* AlTaO4 (C2/m): DFT-r2SCAN volume of the unit cell (24 atoms) 282.0 Å³, volume per atom 11.75 Å³
* RuCoSb3As (C2/m): DFT-r2SCAN volume of the unit cell 470.4 Å³, number of atoms in the cell 24, volume per atom 19.60 Å³
* K3BiTe3 (P213): r2SCAN+rVV10 volume of the unit cell (Z = 4) 1084 Å³
* KNaCd2Sb2 (P-3m1): DFT-r2SCAN volume of the unit cell 181.6 Å³, number of formula units Z 1, volume per atom 30.27 Å³
* GaInLaH (P3m1): DFT-r2SCAN volume of the unit cell 80.80 Å³, number of formula units Z 1, volume per atom 20.20 Å³
* Ag2Ni (I4/mmm): revPBE volume of the unit cell 94.80 Å³, number of formula units Z 2
* WNaO3 (C2/m): DFT-r2SCAN volume of the unit cell 944.8 Å³, number of atoms in the cell 80, volume per atom 11.81 Å³
* NbZrC2 (P4/mmm): DFT-r2SCAN volume of the unit cell (Z = 1) 48.32 Å³
* Mo3Fe2O12 (R-3): r2SCAN+U volume of the unit cell (hexagonal axes, 102 atoms) 1744 Å³, volume per atom 17.10 Å³
* TbScGe (I4/mmm): DFT-r2SCAN volume of the unit cell (Z = 4) 279.0 Å³, volume per atom 23.25 Å³
* NbCoSr3N4 (P-1): DFT-r2SCAN volume of the unit cell (72 atoms) 1306 Å³, volume per atom 18.14 Å³
* Ag4CuY5 (P4/mmm): DFT-r2SCAN volume of the unit cell (10 atoms) 232.2 Å³
* FeCo2Ni4Cu (Pmm2): EAM (force field) volume of the unit cell (Z = 1) 89.26 Å³
* TiWNbC3 (Amm2): LAK volume of the unit cell 134.3 Å³, number of formula units Z 2, volume per atom 11.19 Å³
* Al5FePdSr (Imm2): DFT-PBEsol volume of the unit cell 288.1 Å³, number of atoms in the cell 16
* MnEuO3 (Pnma): DFT-PBE volume of the unit cell 227.4 Å³, number of formula units Z 4
* PbB4O7 (Pmn21): RPBE volume of the unit cell (24 atoms) 217.9 Å³
* Ag7Mg7Fe3AlO3F27 (P3): r2SCAN+U volume of the unit cell (48 atoms) 578.9 Å³, volume per atom 12.06 Å³
* BiGa (Fm-3m): r2SCAN+rVV10 volume of the unit cell 205.4 Å³, number of formula units Z 4, volume per atom 25.68 Å³
* PtU (R-3m): MACE-MPA-0 (machine-learned potential) volume of the unit cell (hexagonal axes) 115.3 Å³, number of atoms in the cell 6
* AlAuTe2 (I-42d): SevenNet-l3i5 (machine-learned potential) volume of the unit cell (16 atoms) 502.5 Å³
* lonsdaleite-type Sn: DFT-PBEsol volume of the unit cell (4 atoms) 139.6 Å³
* KH2N (Cm): DFT-PBEsol volume of the unit cell 105.9 Å³, number of atoms in the cell 8, volume per atom 13.23 Å³
* AuAg (Pm): MACE-MPA-0 (machine-learned potential) volume of the unit cell 107.8 Å³, number of formula units Z 3, volume per atom 17.97 Å³